At the r2SCAN level, SrCuIn [C2/m] shows an energy above hull of 74 meV/atom, a cohesive energy of 3.00 eV/atom, a states at Fermi level of 0.50 per eV per atom, an unenhanced Sommerfeld coefficient of 3.51 mJ/(mol K²) and a density of 5.76 g/cm³.

According to r2SCAN, Ti$_3$PtN [R$\bar{3}$c] has an energy above hull of 0.0 meV/atom, a cohesive energy of 6.26 eV/atom, a states at Fermi level of 0.54 per eV per atom, an unenhanced Sommerfeld coefficient of 6.35 mJ/(mol K²), a density of 8.60 g/cm³ and a formation energy with spin-orbit coupling of -1.360 eV/atom.